* rhombohedral BaSnF6 in R-3: r2SCAN magnetic moment per formula unit 0.00 μB
* LiAg2VO4 in I4/mmm: r2SCAN magnetic moment per formula unit 0.00 μB
* orthorhombic CsTi21AlSn6Bi4 in Amm2: r2SCAN+rVV10 magnetic moment per formula unit 0.00 μB
* trigonal Ta38Os14C33 in P-3: PBEsol magnetic moment per formula unit 0.00 μB
* ZrGe2O6 in P-31m: r2SCAN+rVV10 magnetic moment per formula unit 0.00 μB
* CdSn2CuO4 in Imm2: PBE (remark: doubtful; another spin order may be lower) magnetic moment per formula unit 0.73 μB
* orthorhombic NbPSe in Immm: r2SCAN+rVV10 magnetic moment per formula unit 0.00 μB
* GdPdIn in P-62m: BEEF-vdW magnetic moment per formula unit 7.12 μB